{"compound": "Ni7MnAs2Te2", "space_group": "I4/mmm, #139", "method": "DFT (r2SCAN)", "Mn-site μ_spin magnitude (incl. SOC) [Bohr magnetons]": 3.64, "total spin magnetization with SOC [μB per formula unit]": 4.33}
{"compound": "AuEuAs (10-12)", "space_group": "P63/mmc, #194", "system": "top layer AuAs, then 2 Eu", "method": "DFT (r2SCAN)", "magnetic moment within the atomic spheres of the uppermost Eu atoms [Bohr magnetons]": 6.87}
{"compound": "BiMnO5P", "space_group": "P21/c, #14", "method": "r²SCAN+U and HSE06", "static k value": 14.2}
{"compound": "Sr6ZrO8", "space_group": "Fm-3m", "system": "at 600 K", "method": "DFT (r2SCAN)", "third-order force as a percentage of the second-order force for classical thermal displacements": 22, "percentage of the inverse lifetime of heat-carrying phonons due to four-phonon collisions": 10, "percent of lattice heat conduction due to interband phonon tunneling": 19}
{"compound": "Pd(BF4)F", "space_group": "P4/n", "method": "r²SCAN shifted to the HSE06 gap", "refractive index at 589 nm (E ⊥ c)": 1.50, "refractive index for 589 nm light polarised parallel to the c-axis": 1.91}
{"compound": "Fe4TaHf", "space_group": "P-3m1, #164", "method": "SCAN+rVV10", "electronic DOS in a window of about ±0.4 eV centered on the Fermi energy [states/eV per atom]": 0.751, "spin polarization near EF [%]": 0.66, "maximum spin magnetic moment on a single atom [Bohr magnetons]": 2.452}
{"compound": "ZnS", "space_group": "P3m1, #156", "method": "Stillinger-Weber (force field)", "lowest optical phonon frequency at Γ (imaginary shown as negative) [1/cm]": 23.77}
{"compound": "AgLiK2Se2", "space_group": "Ibam, #72", "method": "r²SCAN+rVV10", "energy separation between the two highest valence bands [eV]": 0.11}
{"compound": "Magnus' green salt (PtN2H6Cl2)", "method": "r²SCAN+rVV10", "cohesive energy including spin-orbit coupling [eV atom⁻¹]": 3.45}
{"compound": "GaPd8Sb2", "space_group": "Immm, #71", "method": "DFT (r2SCAN)", "average net Bader charge per Pd atom [e]": -0.24, "average net Bader charge per Ga atom [e]": 0.67, "average net Bader charge per Sb atom [e]": 0.62}
{"compound": "wurtzite GaN", "space_group": "P63mc, #186", "method": "the study of doping limits (r²SCAN+rVV10, against HSE06's band edges)", "n-type doping limit below the CBM [eV]": -1.21, "p-type dopability limit above the valence band edge [eV]": 0.03, "larger of the n-type and p-type doping limits [eV]": 0.03}
{"compound": "Al6AuCuTh2", "space_group": "P4mm, #99", "method": "DFT (r2SCAN)", "number of 5d electrons per gold atom in filled states": 9.5, "normalized first moment of the occupied Au 5d projected density of states about EF [eV]": -6.33, "number of 3p electrons per aluminum atom in filled states": 2.2, "normalized first moment of the occupied Al 3p projected density of states about EF [eV]": -3.56}
{"compound": "CaS3O10", "space_group": "P21/c, #14", "method": "hybrid DFT (HSE06)", "optical dielectric constant": 2.33, "refractive index": 1.53, "Δn": 0.018, "normal-incidence reflectivity from ε∞": 0.043, "electronic polarizability [Å³ per formula unit]": 14.1}
{"compound": "CrTaB", "space_group": "Pnma, #62", "method": "DFT (r2SCAN)", "electric field gradient (EFG) Vzz at tantalum nuclei [×10²¹ V/m²]": 3.65, "EFG asymmetry parameter η at the Ta site": 0.76, "absolute value of the nuclear quadrupole coupling constant of tantalum [MHz]": 280, "highest nuclear quadrupole resonance frequency of tantalum [MHz]": 56.3, "electric field gradient (EFG) Vzz at chromium nuclei [×10²¹ V/m²]": 3.16, "EFG asymmetry parameter η at the Cr site": 0.45}
{"compound": "ScBiS3", "space_group": "P21/m, #11", "method": "HSE06 with spin–orbit coupling", "intrinsic Seebeck coefficient at 900 K with DOS scattering [μV K⁻¹]": 86}
{"compound": "CuBS2", "space_group": "I-42d, #122", "system": "point defect Ge_{Cu}, 1 in every 8 substituted", "method": "r²SCAN+rVV10", "remark": "doubtful", "net spin magnetisation per cell [Bohr magnetons]": 0.407, "maximum spin magnetic moment on a single atom [Bohr magnetons]": 0.099}
{"compound": "Cu4PtSc5", "space_group": "P4/mmm, #123", "method": "DFT (r2SCAN)", "400–700 nm absorption cross section per volume of a sphere in water in the small-particle limit [μm²/μm³]": 28, "700–1350 nm absorption cross section per volume of a sphere in water in the small-particle limit [μm²/μm³]": 7.8}
{"compound": "NiIrF6", "space_group": "P-31c", "system": "at 600 K", "method": "r²SCAN+U", "isochoric volumetric heat capacity [MJ/(m³ K)]": 3.31}
{"compound": "SrGa2S4", "space_group": "Fddd", "method": "r²SCAN+D4", "formation energy per atom [eV atom⁻¹]": -1.39}
{"compound": "In2VO5", "space_group": "Pna21", "system": "at 300 K", "method": "r²SCAN+U", "median MFP of heat-carrying phonons [nm]": 48, "median speed of heat-carrying phonons [km/s]": 3.1, "median lifetime of heat-carrying phonons [ps]": 12}
{"compound": "6H-AlCaSi", "space_group": "P63/mmc, #194", "method": "DFT (r2SCAN)", "shear modulus G [GPa]": 43.2, "Young's modulus E [GPa]": 105, "Poisson ratio": 0.21, "volumetric mass density [g cm⁻³]": 2.36, "B [GPa]": 54.1, "elastic anisotropy (universal index)": 0.43}
{"compound": "VInMgO4", "space_group": "P41, #76", "method": "r²SCAN+U", "energy above the hull (EAH) [meV/atom]": 47, "volumetric mass density [g cm⁻³]": 5.13}
{"compound": "Gd2Ti2O7 (110) on a cubic CdSe (110) substrate", "method": "r²SCAN+rVV10", "work of separation per unit area [J/m2]": 0.60, "minimum atom–atom distance between film and substrate [Å]": 2.27, "interface dipole [eV]": -1.62}
{"compound": "WTiMgBa3O9", "space_group": "P63mc, #186", "method": "DFT (r2SCAN)", "remark": "signs depend on the cell's orientation", "d15 [pC/N]": -0.6, "d31 [pC/N]": -0.3, "d33 [pC/N]": 1.4}